* MgCd2S3 (I-4m2): r2SCAN unit cell volume 293.4 Å³, number of formula units Z 2
* C18H15BrF3NO (#1): rVV10 (remark: doubtful: the cell isn't fully relaxed) unit cell volume (Z = 1) 397.8 Å³
* Cu5Zr12N18 (P-62m): PBEsol volume of the unit cell 465.9 Å³, number of formula units Z 1
* α-germanium(II) sulfide: optB88-vdW cell volume (Z = 4) 173.4 Å³, volume per atom 21.67 Å³
* LaY3Sb3Bi (#71): PBEsol cell volume V 485.5 Å³, number of formula units Z 2
* NaGaS2 (I-42d): HSE06 volume of the unit cell (16 atoms) 370.7 Å³
* Ga4SrS7 (#15): r²SCAN+rVV10 unit cell volume (Z = 4) 1157 Å³, volume per atom 24.11 Å³
* Co3V (#194): r2SCAN cell volume 260.4 Å³, number of atoms in the cell 24, volume per atom 10.85 Å³
* Pd2CaGe2 (#139): PBEsol unit cell volume 183.9 Å³, number of formula units Z 2, volume per atom 18.39 Å³
* AlGaMgSeSTe2 (#1): PBEsol unit cell volume 192.3 Å³, number of atoms in the cell 7
* monoclinic strontium chromate(VI): revPBE cell volume (Z = 4) 375.6 Å³
* Sc2Y3SiTe5 (#12): r²SCAN+D3(BJ) cell volume V (Z = 2) 640.8 Å³
* monoclinic ZrO2 (P21/c): r2SCAN (remark: doubtful: two programs disagree under PBEsol) unit cell volume 141.7 Å³, number of atoms in the cell 12
* SrBaGe4As4 (#10): rVV10 volume of the conventional unit cell 263.8 Å³, number of formula units Z 1
* La8Se (P-62m): PBEsol conventional cell volume (9 atoms) 292.5 Å³, volume per atom 32.50 Å³
* SnHfO4 (#13): MACE-MPA-0 (machine-learned potential) unit cell volume (12 atoms) 169.7 Å³
* Al6CuCo (#187): PET-OMat-S (machine-learned potential) volume of the unit cell (8 atoms) 119.2 Å³
* Cr2P3O11 (#15): r²SCAN+U unit cell volume (Z = 4) 763.5 Å³, volume per atom 11.93 Å³
* Pd2RhY6 (#71): r2SCAN unit cell volume (Z = 4) 904.0 Å³
* NbFe2LiO6 (#43): r2SCAN conventional cell volume (Z = 8) 864.8 Å³
* VNb5S8 (#55): r2SCAN cell volume (Z = 2) 491.4 Å³, volume per atom 17.55 Å³
* Co2ZrP2 (#164): mBEEF cell volume 68.35 Å³, number of atoms in the cell 5, volume per atom 13.67 Å³
* Ta2RhSe6 (C2/m): r²SCAN+rVV10 unit cell volume (18 atoms) 394.7 Å³
* RuC3O3Br2 (#12): r²SCAN+rVV10 volume of the conventional unit cell 680.0 Å³, number of formula units Z 4